First-principles data

ScCuBaTe<sub>3</sub> [Cmcm], p-type transport; HSE06 + SOC; maximum S²σ/τ at room temperature for abs(S) ≥ 100 μV/K: 2.3 ×10¹⁰ W/(m K² s); maximum S²σ/τ at 600 K for abs(S) ≥ 100 μV/K: 10 ×10¹⁰ W/(m K² s)
Ba<sub>3</sub>BO<sub>7</sub>P [P6<sub>3</sub>mc], p-type transport; HSE06 + SOC; maximum S²σ/τ at room temperature: 7.2 ×10¹⁰ W/(m K² s); maximum S²σ/τ at 600 K: 12 ×10¹⁰ W/(m K² s); maximum S²σ/τ at 900 K: 15 ×10¹⁰ W/(m K² s)
TeSe<sub>2</sub> [R-3m], n-type carriers; r²SCAN + SOC (remark: The undoped crystal's own electrons and holes change the coefficient by 10 μV/K or more up to 10¹⁸ per cm³ at 300 K, up to 10¹⁹ at 600 K and up to 10¹⁹ at 900 K, and the second set's often at heavier doping and lower temperature too. Those values hang on the gap, and on giving electrons and holes the same relaxation time. r2SCAN usually makes a gap too narrow. HSE06 gives these bands a gap of 0.21 eV); maximum S²σ/τ at room temperature for abs(S) ≥ 100 μV/K: 0.91 ×10¹⁰ W/(m K² s); maximum S²σ/τ at 600 K for abs(S) ≥ 100 μV/K: 3.1 ×10¹⁰ W/(m K² s)
ordered Mg<sub>0.25</sub>Cd<sub>0.75</sub>Te [I-42m], n-type carriers; r²SCAN + SOC; maximum S²σ/τ at 900 K for abs(S) ≥ 100 μV/K: 6.9 ×10¹⁰ W/(m K² s)
tetragonal KSbF<sub>6</sub> [P4<sub>2</sub>/mcm], n-type carriers; r²SCAN + SOC; maximum S²σ/τ at room temperature: 3.8 ×10¹⁰ W/(m K² s); maximum S²σ/τ at 600 K: 10 ×10¹⁰ W/(m K² s); maximum S²σ/τ at 900 K: 17 ×10¹⁰ W/(m K² s)
MgCaSi [Pnma], n-type carriers; r²SCAN + SOC (remark: The undoped crystal's own electrons and holes change the coefficient by 10 μV/K or more up to 10¹⁸ per cm³ at 300 K, up to 10²⁰ at 600 K and up to 10²⁰ at 900 K, and the second set's often at heavier doping and lower temperature too. Those values hang on the gap, and on giving electrons and holes the same relaxation time. r2SCAN usually makes a gap too narrow. HSE06 gives these bands a gap of 0.29 eV); maximum S²σ/τ at room temperature: 15 ×10¹⁰ W/(m K² s); maximum S²σ/τ at 600 K: 41 ×10¹⁰ W/(m K² s); maximum S²σ/τ at 900 K: 69 ×10¹⁰ W/(m K² s)
Y<sub>2</sub>BaO<sub>4</sub> [Cmcm], p-type transport; r²SCAN + SOC; maximum S²σ/τ at room temperature: 22 ×10¹⁰ W/(m K² s); maximum S²σ/τ at 600 K: 31 ×10¹⁰ W/(m K² s); maximum S²σ/τ at 900 K: 31 ×10¹⁰ W/(m K² s)
PtSr<sub>2</sub>TeO<sub>6</sub> [C2/m], p-type transport; r²SCAN + SOC; maximum S²σ/τ at room temperature: 12 ×10¹⁰ W/(m K² s); maximum S²σ/τ at 600 K: 20 ×10¹⁰ W/(m K² s); maximum S²σ/τ at 900 K: 23 ×10¹⁰ W/(m K² s)
2H-WSe<sub>2</sub>, n-type carriers; HSE06 + SOC; maximum S²σ/τ at room temperature: 17 ×10¹⁰ W/(m K² s); maximum S²σ/τ at 600 K: 54 ×10¹⁰ W/(m K² s); maximum S²σ/τ at 900 K: 90 ×10¹⁰ W/(m K² s)
La2MgO4 [Cmce], holes; r²SCAN + SOC; maximum S²σ/τ at room temperature: 19 ×10¹⁰ W/(m K² s); maximum S²σ/τ at 600 K: 37 ×10¹⁰ W/(m K² s); maximum S²σ/τ at 900 K: 46 ×10¹⁰ W/(m K² s)
Ta<sub>2</sub>SnSrO<sub>7</sub> [I-4m2], n-type carriers; r²SCAN + SOC (remark: The undoped crystal's own electrons and holes change the coefficient by 10 μV/K or more up to 10¹⁹ per cm³ at 900 K, and the second set's often at heavier doping and lower temperature too. Those values hang on the gap, and on giving electrons and holes the same relaxation time. r2SCAN usually makes a gap too narrow. HSE06 gives these bands a gap of 1.33 eV); maximum S²σ/τ at room temperature: 6.1 ×10¹⁰ W/(m K² s); maximum S²σ/τ at 600 K: 17 ×10¹⁰ W/(m K² s); maximum S²σ/τ at 900 K: 28 ×10¹⁰ W/(m K² s)
Sn<sub>2</sub>Ba<sub>4</sub>O [P2<sub>1</sub>/m], p-type transport; r²SCAN + SOC (remark: The undoped crystal's own electrons and holes change the coefficient by 10 μV/K or more up to 10²⁰ per cm³ at 300 K, up to 10²⁰ at 600 K and up to 10²⁰ at 900 K, and the second set's often at heavier doping and lower temperature too. Those values, of which some even have their sign reversed, hang on the overlap, and on giving electrons and holes the same relaxation time. r2SCAN can close a real gap. HSE06 gives these bands no gap); maximum S²σ/τ at room temperature: 2.6 ×10¹⁰ W/(m K² s); maximum S²σ/τ at 600 K: 3.6 ×10¹⁰ W/(m K² s); maximum S²σ/τ at 900 K: 3.0 ×10¹⁰ W/(m K² s)
SnZnAsP [I2<sub>1</sub>2<sub>1</sub>2<sub>1</sub>], p-type transport; r²SCAN + SOC (remark: The undoped crystal's own electrons and holes change the coefficient by 10 μV/K or more up to 10¹⁸ per cm³ at 900 K, and the second set's often at heavier doping and lower temperature too. Those values hang on the gap, and on giving electrons and holes the same relaxation time. r2SCAN usually makes a gap too narrow. HSE06 gives these bands a gap of 1.13 eV); maximum S²σ/τ at room temperature for abs(S) ≥ 100 μV/K: 8.8 ×10¹⁰ W/(m K² s); maximum S²σ/τ at 600 K for abs(S) ≥ 100 μV/K: 36 ×10¹⁰ W/(m K² s)
Ag2Mg2TeO6 [C2/m], holes; HSE06 + SOC; maximum S²σ/τ at room temperature: 7.3 ×10¹⁰ W/(m K² s); maximum S²σ/τ at 600 K: 17 ×10¹⁰ W/(m K² s); maximum S²σ/τ at 900 K: 27 ×10¹⁰ W/(m K² s)
Sn<sub>2</sub>ZnO<sub>5</sub> [Cmcm], n-type carriers; HSE06 + SOC; maximum S²σ/τ at room temperature: 2.1 ×10¹⁰ W/(m K² s); maximum S²σ/τ at 600 K: 5.9 ×10¹⁰ W/(m K² s); maximum S²σ/τ at 900 K: 11 ×10¹⁰ W/(m K² s)
InTlS<sub>2</sub>-III, p-type transport; r²SCAN + SOC (remark: The undoped crystal's own electrons and holes change the coefficient by 10 μV/K or more up to 10¹⁸ per cm³ at 600 K and up to 10¹⁹ at 900 K, and the second set's often at heavier doping and lower temperature too. Those values hang on the gap, and on giving electrons and holes the same relaxation time. r2SCAN usually makes a gap too narrow. HSE06 gives these bands a gap of 0.82 eV); maximum S²σ/τ at room temperature: 7.4 ×10¹⁰ W/(m K² s); maximum S²σ/τ at 600 K: 16 ×10¹⁰ W/(m K² s)
Al<sub>3</sub>AsTe<sub>3</sub> [Cm], n-type carriers; r²SCAN + SOC (remark: The undoped crystal's own electrons and holes change the coefficient by 10 μV/K or more up to 10¹⁸ per cm³ at 900 K, and the second set's often at heavier doping and lower temperature too. Those values hang on the gap, and on giving electrons and holes the same relaxation time. r2SCAN usually makes a gap too narrow. HSE06 gives these bands a gap of 1.13 eV); maximum S²σ/τ at room temperature: 9.9 ×10¹⁰ W/(m K² s); maximum S²σ/τ at 600 K: 33 ×10¹⁰ W/(m K² s); maximum S²σ/τ at 900 K: 67 ×10¹⁰ W/(m K² s)
BeZn<sub>2</sub>O<sub>3</sub> [Imm2], p-type transport; r²SCAN + SOC; maximum S²σ/τ at room temperature: 10 ×10¹⁰ W/(m K² s); maximum S²σ/τ at 600 K: 25 ×10¹⁰ W/(m K² s); maximum S²σ/τ at 900 K: 43 ×10¹⁰ W/(m K² s)
Na(CH<sub>4</sub>ON<sub>2</sub>)Cl·H<sub>2</sub>O [C2], n-type carriers; r²SCAN + SOC; maximum S²σ/τ at room temperature: 3.1 ×10¹⁰ W/(m K² s); maximum S²σ/τ at 600 K: 8.6 ×10¹⁰ W/(m K² s); maximum S²σ/τ at 900 K: 15 ×10¹⁰ W/(m K² s)
Ag<sub>2</sub>GeS<sub>3</sub> [Imm2], n-type carriers; r²SCAN + SOC (remark: The undoped crystal's own electrons and holes change the coefficient by 10 μV/K or more up to 10¹⁸ per cm³ at 300 K, up to 10¹⁹ at 600 K and up to 10¹⁹ at 900 K, and the second set's often at heavier doping and lower temperature too. Those values hang on the gap, and on giving electrons and holes the same relaxation time. r2SCAN usually makes a gap too narrow. HSE06 gives these bands a gap of 0.80 eV); maximum S²σ/τ at room temperature: 9.6 ×10¹⁰ W/(m K² s); maximum S²σ/τ at 600 K: 25 ×10¹⁰ W/(m K² s); maximum S²σ/τ at 900 K: 39 ×10¹⁰ W/(m K² s)
AlPO<sub>4</sub> [I-4], n-type carriers; HSE06 + SOC; maximum S²σ/τ at room temperature: 3.1 ×10¹⁰ W/(m K² s); maximum S²σ/τ at 600 K: 8.8 ×10¹⁰ W/(m K² s); maximum S²σ/τ at 900 K: 16 ×10¹⁰ W/(m K² s)
In<sub>3</sub>Hg<sub>2</sub>Ag<sub>3</sub>Te<sub>8</sub> [P-4], n-type carriers; r²SCAN + SOC (remark: The undoped crystal's own electrons and holes change the coefficient by 10 μV/K or more up to 10¹⁸ per cm³ at 600 K and up to 10¹⁹ at 900 K, and the second set's often at heavier doping and lower temperature too. Those values hang on the gap, and on giving electrons and holes the same relaxation time. r2SCAN usually makes a gap too narrow. HSE06 gives these bands a gap of 0.48 eV); maximum S²σ/τ at room temperature: 1.1 ×10¹⁰ W/(m K² s); maximum S²σ/τ at 600 K: 4.2 ×10¹⁰ W/(m K² s); maximum S²σ/τ at 900 K: 9.2 ×10¹⁰ W/(m K² s)
CsCuZrSe3 [Cmcm], electrons; r²SCAN + SOC (remark: The undoped crystal's own electrons and holes change the coefficient by 10 μV/K or more up to 10¹⁹ per cm³ at 600 K and up to 10²⁰ at 900 K, and the second set's often at heavier doping and lower temperature too. Those values hang on the gap, and on giving electrons and holes the same relaxation time. r2SCAN usually makes a gap too narrow. HSE06 gives these bands a gap of 0.95 eV); maximum S²σ/τ at room temperature: 24 ×10¹⁰ W/(m K² s); maximum S²σ/τ at 600 K: 40 ×10¹⁰ W/(m K² s); maximum S²σ/τ at 900 K: 50 ×10¹⁰ W/(m K² s)
Bi<sub>2</sub>HoO<sub>4</sub>Br [P4/mmm], p-type transport; r²SCAN + SOC; maximum S²σ/τ at room temperature: 14 ×10¹⁰ W/(m K² s); maximum S²σ/τ at 600 K: 39 ×10¹⁰ W/(m K² s); maximum S²σ/τ at 900 K: 58 ×10¹⁰ W/(m K² s)
Sc<sub>2</sub>Ba<sub>3</sub>O<sub>5</sub>S [P4/mmm], n-type carriers; HSE06 + SOC; maximum S²σ/τ at room temperature: 4.4 ×10¹⁰ W/(m K² s); maximum S²σ/τ at 600 K: 15 ×10¹⁰ W/(m K² s); maximum S²σ/τ at 900 K: 26 ×10¹⁰ W/(m K² s)
Zr<sub>3</sub>LaF<sub>15</sub> [R3m], p-type transport; HSE06 + SOC (remark: The holes are so heavy that they may hop rather than move in bands, which the calculation assumes); maximum S²σ/τ at room temperature: 2.7 ×10¹⁰ W/(m K² s); maximum S²σ/τ at 600 K: 2.9 ×10¹⁰ W/(m K² s); maximum S²σ/τ at 900 K: 2.8 ×10¹⁰ W/(m K² s)
π-YBO<sub>3</sub>, n-type carriers; r²SCAN + SOC; maximum S²σ/τ at room temperature: 14 ×10¹⁰ W/(m K² s); maximum S²σ/τ at 600 K: 26 ×10¹⁰ W/(m K² s); maximum S²σ/τ at 900 K: 35 ×10¹⁰ W/(m K² s)
Cs3OCl [Pnma], electrons; r²SCAN + SOC; maximum S²σ/τ at room temperature for abs(S) ≥ 100 μV/K: 2.6 ×10¹⁰ W/(m K² s); maximum S²σ/τ at 600 K for abs(S) ≥ 100 μV/K: 8.0 ×10¹⁰ W/(m K² s); maximum S²σ/τ at 900 K for abs(S) ≥ 100 μV/K: 18 ×10¹⁰ W/(m K² s)
ZnCl2 [I-42d], holes; r²SCAN + SOC; maximum S²σ/τ at room temperature: 19 ×10¹⁰ W/(m K² s); maximum S²σ/τ at 600 K: 44 ×10¹⁰ W/(m K² s); maximum S²σ/τ at 900 K: 55 ×10¹⁰ W/(m K² s)
Be<sub>2</sub>Ge<sub>2</sub>AsP<sub>3</sub> [C2], n-type carriers; HSE06 + SOC; maximum S²σ/τ at room temperature: 7.1 ×10¹⁰ W/(m K² s); maximum S²σ/τ at 600 K: 28 ×10¹⁰ W/(m K² s); maximum S²σ/τ at 900 K: 60 ×10¹⁰ W/(m K² s)
ZnAlAsS [R3m], holes; HSE06 + SOC; maximum S²σ/τ at room temperature for abs(S) ≥ 100 μV/K: 4.5 ×10¹⁰ W/(m K² s); maximum S²σ/τ at 600 K for abs(S) ≥ 100 μV/K: 21 ×10¹⁰ W/(m K² s)
CaBPO5 [P3121], electrons; r²SCAN + SOC; maximum S²σ/τ at room temperature: 3.0 ×10¹⁰ W/(m K² s); maximum S²σ/τ at 600 K: 8.2 ×10¹⁰ W/(m K² s); maximum S²σ/τ at 900 K: 14 ×10¹⁰ W/(m K² s)